Simulation summary

[DFT-r2SCAN] CrVS4 (C2/m) (remark: the magnetic order is undecided): total spin moment per formula unit = 3.0 μB
[r2SCAN+U] NpTlBr5 (C2/c): total spin moment per formula unit = 3.00 μB
[DFT-r2SCAN] K2Cu2S3O12 (P212121): total spin moment per formula unit = 0.00 μB
[DFT-PBEsol] Co8Fe4SiGe3 (Pm-3m): total spin moment per formula unit = 21.03 μB
[PBEsol+SOC] Co7Rh5 (P3m1) (remark: another spin order may be lower): total spin moment per formula unit = 14.13 μB
[DFT-r2SCAN] zirconium nitride fluoride (ZrNF) (P21/c): total spin moment per formula unit = 0.00 μB
[DFT-r2SCAN] TiW2 (I4/mmm): total spin moment per formula unit = 0.00 μB
[DFT-r2SCAN] Fe9Ta2La (R-3m): total spin moment per formula unit = 18.66 μB